r2SCAN predicts that PuBa4O5 (space group I4) has a density of states at the Fermi level with spin-orbit coupling of 0.29 per eV per atom.
r2SCAN+rVV10 gives BiSrSb (space group P2_1/m) a density of states at the Fermi level with spin-orbit coupling of 0.20 per eV per atom.
r2SCAN predicts that SnPdY (space group P-62m) has a density of states at the Fermi level with spin-orbit coupling of 0.33 per eV per atom.
r2SCAN+rVV10 predicts that PtY5Te4 (space group I4/mmm) has a density of states at the Fermi level with spin-orbit coupling of 0.45 per eV per atom.
r2SCAN gives Sr2PdAuN (space group P4/mmm) a density of states at the Fermi level with spin-orbit coupling of 0.40 per eV per atom.
r2SCAN predicts that Pt2Mg3Sr (space group C2/m) has a density of states at the Fermi level with spin-orbit coupling of 0.38 per eV per atom.
r2SCAN+rVV10 predicts that La5Sb2AsN (space group P4/mmm) has a density of states at the Fermi level with spin-orbit coupling of 0.70 per eV per atom.
r2SCAN gives Bi2Rh2Sc7 (space group Imm2) a density of states at the Fermi level with spin-orbit coupling of 0.71 per eV per atom.
r2SCAN gives W2NbTa6 (space group C2/m) a density of states at the Fermi level with spin-orbit coupling of 0.99 per eV per atom and a cohesion energy calculated with SO coupling of 7.45 eV per atom.
r2SCAN+rVV10 gives Ge3SbTe6 (space group P2_1/m) a density of states at the Fermi level with spin-orbit coupling of 0.26 per eV per atom.
r2SCAN predicts that Al3IrMg2 (space group P6_3/mmc) has a density of states at the Fermi level with spin-orbit coupling of 0.40 per eV per atom and a cohesion energy calculated with SO coupling of 3.91 eV per atom.
r2SCAN+rVV10 gives PdBaSb (space group P-6m2) a density of states at the Fermi level with spin-orbit coupling of 0.59 per eV per atom.
r2SCAN+rVV10 gives Ba3Cu4Sb4 (space group C2/m) a density of states at the Fermi level with spin-orbit coupling of 0.17 per eV per atom.
r2SCAN gives Au2Cu (space group I4/mmm) a density of states at the Fermi level with spin-orbit coupling of 0.28 per eV per atom.
r2SCAN+rVV10 gives rock-salt NpSb a density of states at the Fermi level with spin-orbit coupling of 0.19 per eV per atom.
r2SCAN gives IrCeGe (space group Pnma) a density of states at the Fermi level with spin-orbit coupling of 1.21 per eV per atom.
r2SCAN predicts that ScCoIrSi2 (space group I-4m2) has a density of states at the Fermi level with spin-orbit coupling of 0.42 per eV per atom and a cohesion energy calculated with SO coupling of 5.75 eV per atom.
r2SCAN gives HfTiZn2 (space group Fm-3m) a density of states at the Fermi level with spin-orbit coupling of 0.23 per eV per atom and a cohesion energy calculated with SO coupling of 3.63 eV per atom.
r2SCAN gives RhMnHf2 (space group P4/mmm) a density of states at the Fermi level with spin-orbit coupling of 0.31 per eV per atom and a cohesion energy calculated with SO coupling of 5.63 eV per atom.
r2SCAN gives CuPd3Te (space group P2_1/m) a density of states at the Fermi level with spin-orbit coupling of 0.44 per eV per atom.
r2SCAN predicts that CuCoTe4 (space group C2/m) has a density of states at the Fermi level with spin-orbit coupling of 0.40 per eV per atom.
r2SCAN gives Pu2CuTlO8 (space group Cmmm) a density of states at the Fermi level with spin-orbit coupling of 0.13 per eV per atom.
r2SCAN predicts that RuTl3Na2O6 (space group C2/m) has a density of states at the Fermi level with spin-orbit coupling of 0.16 per eV per atom.
r2SCAN predicts that SnCuZr (space group Pnma) has a density of states at the Fermi level with spin-orbit coupling of 0.39 per eV per atom.